Calculated properties

Calculations on Zr$_{7}$Ti [P$\bar{6}$m2] with r²SCAN yield a magnetic moment per formula unit of 0.00 μB. With r²SCAN, we obtain for GdNiP [P6$_{3}$/mmc] a magnetic moment of 7.3 μB per formula unit. With r²SCAN, we obtain for Hf$_{6}$Re [P6$_{3}$/mmc] a total spin moment of 0.00 μB/formula unit. Calculations on Rh$_{3}$Co [Pm$\bar{3}$m] with HSE yield a net magnetic moment of 4.15 μB per formula unit. Calculations on MnFe$_{3}$Pd$_{2}$Ni$_{2}$ [P4mm] with GGA-PBE (remark: another spin order may be lower) yield a total spin moment of 14.11 μB per formula unit. Calculations on ZnPt$_{3}$O$_{6}$ [Cmmm] with r²SCAN yield a total magnetic moment per formula unit of 0.00 μB. With HSE, we obtain for LiNi3AlO5 [Cm] a magnetic moment of 0.00 μB/formula unit. With r²SCAN, we obtain for TiMn$_{2}$Fe$_{5}$ [I4/mmm] (remark: doubtful; another spin order may be lower) a magnetic moment of 18.93 μB per formula unit. Calculations on Cs$_{4}$SnF$_{3}$ [I$\bar{4}$3m] with r²SCAN yield a net magnetic moment of 0.00 μB per formula unit. Calculations on BiAl3O6 [C2/m] with r2SCAN+rVV10 yield a net magnetic moment of 0.00 μB/formula unit. Calculations on SrAg$_{2}$ZrF$_{8}$ [I4/mmm] with r²SCAN yield a net magnetic moment per formula unit of 0.00 μB. Calculations on Cu$_{5}$Fe$_{3}$Cr$_{2}$S$_{10}$ [P1] with r²SCAN yield a total spin moment per formula unit of 0.00 μB. Calculations on Ti$_{2}$NbMoSe$_{8}$ [Cm] with HSE (remark: another spin order may be lower) yield a net magnetic moment per formula unit of 1.02 μB. With HISS, we obtain for RhCoNi$_{2}$Cu$_{2}$ [Cm] (remark: another spin order may be lower) a net magnetic moment per formula unit of 4.67 μB. With DFT-LDA, we obtain for Hf$_{3}$TiAu$_{6}$ [Amm2] a total spin moment of 0.00 μB per formula unit. Calculations on MnPtCuAl [F$\bar{4}$3m] with r²SCAN (remark: another spin order may be lower) yield a total magnetic moment per formula unit of 4.06 μB. With GGA-PBEsol, we obtain for Ra2LaFeO6 [Fm-3m] (remark: not the ground state) a net magnetic moment of 3.0 μB/formula unit. Calculations on Mn2Fe8Co7B2 [Cmmm] with GGA-PBE yield a total magnetic moment per formula unit of 37.29 μB. With GGA-PBE, we obtain for BaSr2Bi2 [P-3m1] a net moment per formula unit of 0.00 μB. With r²SCAN, we obtain for Zr$_{6}$N$_{5}$ [C2/m] a net magnetic moment of 0.00 μB per formula unit. Calculations on ReAlSi [P4/nmm] with HSE yield a total spin moment per formula unit of 0.00 μB. Calculations on TaMoSe$_{2}$S$_{2}$ [P2/c] with r²SCAN (remark: the magnetic order is undecided) yield a magnetic moment per formula unit of 0.00 μB. With r²SCAN, we obtain for Sc$_{3}$Ta$_{2}$N$_{4}$ [P$\bar{3}$m1] a net magnetic moment of 0.00 μB/formula unit. Calculations on Sr6ScCr(BO3)6 [R-3] with HSE (remark: the magnetic order is undecided) yield a net moment of 3.00 μB per formula unit. With PBEsol+SOC, we obtain for RbCo$_{2}$Se$_{2}$ [I4/mmm] (remark: other calculations of this phase find no net moment) a net moment per formula unit of 1.77 μB. With r²SCAN, we obtain for Cu$_{2}$MnFeS$_{4}$ [P$\bar{4}$2$_{1}$m] a net moment of 0.97 μB per formula unit. With r2SCANh, we obtain for La2SnO5 [Pnma] a magnetic moment of 0.00 μB/formula unit. With HSE, we obtain for AgMnAlTe3 [P1] a magnetic moment of 0.00 μB per formula unit. With r²SCAN, we obtain for TlBaAg$_{2}$Cu$_{2}$Se$_{4}$ [Cmm2] (remark: the magnetic order is undecided) a magnetic moment per formula unit of 0.54 μB. Calculations on Mn$_{2}$ZnAl [P4/mmm] with DFT-LDA (remark: other calculations of this phase find no net moment) yield a magnetic moment of 4.76 μB per formula unit. With r²SCAN, we obtain for 6H-Ba$_{3}$Ir$_{2}$CoO$_{9}$ a total magnetic moment of 0.00 μB/formula unit. Calculations on Fe₂MnNiB₄ [Pm] with r²SCAN (remark: another spin order may be lower) yield a total spin moment of 3.58 μB/formula unit.